Computed values

## Mn₆AgAlC₂ (space group P4/mmm, No. 123)
PET-OMat-S (machine-learned potential) results
volume of the conventional unit cell (Z = 1): 116.4 Å³

## Ti5Cu3 (space group Im-3m)
LDA results
unit cell volume (16 atoms): 222.0 Å³
volume per atom: 13.87 Å³